Simulation summary

1. orthorhombic Fe₇Ni in No. 47, biaxially strained by -1.5% in the (001) plane: r2SCAN longest Ni–X distance (X = first-shell neighbor) 2.478 angstrom, (001) out-of-plane strain 1.187 %